Simulation summary

Cu4CoBr6F [Cm]; HSE06; calculated energy band gap 0.00 eV